First-principles data

formula  space group  system  functional  remark  result
Mg2STe  I-42d  -  GW (G0W0@r2SCAN)  -  calculated smallest direct gap 4.177 eV
B2 Cu2 O6 Sr1  I$\bar{4}$2m  -  r2SCAN+U  -  electrons per atom (filled shells, Cu 3d) 9.2; band centre from the valence band top (filled shells, Cu 3d) -3.59 eV; electrons per atom (filled shells, B 2p) 1.0; band centre from the valence band top (filled shells, B 2p) -4.99 eV; electrons per atom (filled shells, O 2p) 5.1; band centre from the valence band top (filled shells, O 2p) -3.55 eV
TiRuCl6  P31m  -  r2SCAN+U+rVV10 shifted to the HSE06 gap  -  calculated onset above band gap 0.10 eV; onset of direct absorption at 10 per μm 2.44 eV; direct absorption at 589 nm 0.00 per μm; efficiency of an ideal solar cell 0.5 μm thick by direct absorption 12.3 %
non-crystalline Se-Ge-P (15 at.% Ge and 12 at.% P, balance Se)  -  -  r2SCAN+rVV10  a learned potential made the glass  harmonic heat capacity (500 K) 0.336 J/(g K); harmonic heat capacity (600 K) 0.339 J/(g K)
FeRh5Ir2  I4/mmm  -  r2SCAN meta-GGA  metallic, and in good metals electrons carry most of the heat  bulk over shear modulus 1.75; longitudinal sound speed 5.84 km/s; transverse sound speed 3.33 km/s; mean sound speed 3.70 km/s; Debye temperature 460 K; minimum lattice thermal conductivity 1.2 W/(m K)
SnS$_{0.375}$Se$_{0.625}$  Pnma  random alloy  HSE06 hybrid DFT  -  calculated band gap with spin-orbit coupling 1.08 eV; calculated least direct gap 1.37 eV; calculated gap bowing -0.03 eV
Ge1 Sc1 Zn11  C2/m  -  r2SCAN meta-GGA  -  width of hyperbolic range 0.00 eV; mean interband ε2 from 800 to 2500 nm 57
Ni5InAl2  Cmmm  -  r2SCAN meta-GGA  -  volume 12.2 Å³ per atom